A Ta–La defect pair (Ta_Hf–La_Hf) in ferroelectric orthorhombic hafnium dioxide was studied in r2SCAN meta-GGA (remark: some electrons of La_Hf–Ta_Hf(-4) may be the host's own; La_Hf–Ta_Hf(-4) may not be converged; some electrons of Ta_Hf(-3) may be the host's own), where its E_b (energy cost of separating the pair) for (La_Hf–Ta_Hf)⁴⁻ from La_Hf¹⁻ + Ta_Hf³⁻ equals 0.01 eV.
Within HSE06 hybrid DFT, an Y–Ti defect pair (Y_Zr–Ti_Hf) in ordered Hf0.5Zr0.5O2 [Pc] (an ordered alloy) is found to have an E_b (energy cost of separating the pair) for (Ti_Hf–Y_Zr)⁰ from Ti_Hf⁰ + Y_Zr⁰ of 0.26 eV, an E_b (energy cost of separating the pair) for (Ti_Hf–Y_Zr)¹⁻ from Ti_Hf⁰ + Y_Zr¹⁻ of 0.14 eV, an E_b (energy cost of separating the pair) for (Ti_Hf–Y_Zr)²⁻ from Ti_Hf¹⁻ + Y_Zr¹⁻ of -0.07 eV and an E_b (energy cost of separating the pair) for (Ti_Hf–Y_Zr)³⁻ from Ti_Hf²⁻ + Y_Zr¹⁻ of -0.27 eV.
Within r2SCAN meta-GGA, In on Ga's site next to Li on Ga's site in wurtzite GaN [P63mc] is found to have an E_b (energy cost of separating the pair) for (In_Ga–Li_Ga)¹⁺ from In_Ga⁰ + Li_Ga¹⁺ of 0.05 eV, an E_b (energy cost of separating the pair) for (In_Ga–Li_Ga)⁰ from In_Ga⁰ + Li_Ga⁰ of 0.05 eV, an E_b (energy cost of separating the pair) for (In_Ga–Li_Ga)¹⁻ from In_Ga⁰ + Li_Ga¹⁻ of 0.04 eV and an E_b (energy cost of separating the pair) for (In_Ga–Li_Ga)²⁻ from In_Ga⁰ + Li_Ga²⁻ of 0.01 eV.
Within HSE06 hybrid DFT, interstitial O next to interstitial O in cubic Y2O3 [Ia-3] is found to have an E_b (energy cost of separating the pair) for Fermi level at the host's own trapped hole's level of -0.94 eV, an E_b (energy cost of separating the pair) for Fermi energy at mid-gap of -1.20 eV and an E_b (energy cost of separating the pair) for neutral defects of 0.09 eV.
Within HSE06 hybrid DFT, an oxygen divacancy (V_O–V_O) in rutile germanium oxide is found to have an E_b (energy cost of separating the pair) for Fermi energy at mid-gap of 0.40 eV, an E_b (energy cost of separating the pair) for Fermi energy at the conduction band edge of 1.19 eV and an E_b (energy cost of separating the pair) for neutral defects of 1.19 eV.
Within r2SCAN meta-GGA, a N–Cl defect pair (N_O–Cl_O) in monoclinic zirconium oxide (remark: Cl_O–N_O(+5) may not be converged) is found to have an E_b (energy cost of separating the pair) for (Cl_O–N_O)⁵⁺ from Cl_O¹⁺ + N_O⁴⁺ of 0.07 eV.
Within HSE06 hybrid DFT, a Cu–C defect pair (Cu_i–C_O) in low quartz (silicon(IV) oxide) (remark: C_O–Cu_i(+3) may not be converged; the host may rearrange around C_O–Cu_i(+3)) is found to have an E_b (energy cost of separating the pair) for (C_O–Cu_i)³⁺ from C_O²⁺ + Cu_i¹⁺ of -1.52 eV.
A W–F defect pair (W_In–F_O) in indium gallium zinc oxide [P2/m] (an ordered alloy) was studied in HSE06 hybrid DFT, where its E_b (energy cost of separating the pair) for (F_O–W_In)³⁺ from F_O¹⁺ + W_In²⁺ equals -0.54 eV and its E_b (energy cost of separating the pair) for (F_O–W_In)²⁺ from F_O¹⁺ + W_In¹⁺ equals -0.37 eV.
Within r2SCAN meta-GGA, a N–Hf defect pair (N_O–Hf_Al) in rhombohedral lanthanum aluminum oxide [R-3c] (remark: Hf_Al–N_O(+4) has rearranged away from the named sites; Hf_Al–N_O(+4) may not be converged) is found to have an E_b (energy cost of separating the pair) for (Hf_Al–N_O)⁴⁺ from Hf_Al¹⁺ + N_O³⁺ of -0.58 eV.
Within HSE06 hybrid DFT, a Zn–Si defect pair (Zn_Al–Si_Al) in corundum (aluminium oxide) (remark: some electrons of Si_Al–Zn_Al(-4) may be the host's own; Si_Al–Zn_Al(-4) may not be converged; some electrons of Si_Al(-3) may be the host's own) is found to have an E_b (energy cost of separating the pair) for Fermi energy at the conduction band edge of -0.61 eV.